Simulation summary

| Formula | Space group | Method | Energy above hull [meV/atom] | Cohesive energy [eV/atom] | States at Fermi level [per eV per atom] | Unenhanced Sommerfeld coefficient [mJ/(mol K²)] | Density [g/cm³] | Formation energy with spin-orbit coupling [eV/atom] |
|---|---|---|---|---|---|---|---|---|
| Sn₃RuEu | #223 | r2SCAN meta-GGA | 0.0 | 4.13 | 0.49 | 5.80 | 8.66 | -0.481 |